Simulation summary

TiCa2TeO6 [C2/m, no. 12]
functional: SevenNet-l3i5 (machine-learned potential)
cell volume: 256.1 Å³
number of formula units Z: 2
volume per atom: 12.81 Å³

Ti4MgC2N3 [Immm, no. 71]
functional: r2SCAN meta-GGA
cell volume: 195.8 Å³
number of atoms in the cell: 20

VCu3Se2Te2 [R3m, no. 160]
functional: MACE-MPA-0 (machine-learned potential)
cell volume (hexagonal axes, Z = 6): 1178 Å³

Pt2Si3 [P63/mmc]
functional: r2SCAN meta-GGA
cell volume (Z = 2): 159.0 Å³

HfGeSi2O8 [Pm, no. 6]
functional: GGA-PBEsol
cell volume (12 atoms): 112.3 Å³
volume per atom: 9.357 Å³

ScCr6Te8 [P-3m1]
functional: r²SCAN+rVV10
cell volume (Z = 1): 369.1 Å³

InGdF6 [P2_1/m, no. 11]
functional: r2SCAN meta-GGA
cell volume: 193.1 Å³
number of formula units Z: 2

Sn2HfZrO6 [Fm-3m]
functional: GGA-PBEsol
cell volume: 556.4 Å³
number of formula units Z: 4